Simulation summary

hexagonal Ti6FeSb2 (P-62m) by r²SCAN -> elastic constant C11 189 GPa, elastic constant C12 106 GPa, elastic constant C13 88.4 GPa, elastic constant C33 169 GPa, elastic constant C44 85.3 GPa
cubic La3Co4Ge4 (I-43m) by r²SCAN -> elastic constant C11 182 GPa, elastic constant C12 53.1 GPa, elastic constant C44 48.6 GPa